DFT results

Calculations on the interface between Au (111) and K2NiF4-structured Sr2TiO4 (001) with r2SCAN+rVV10 yield an interfacial distance of 2.59 angstrom.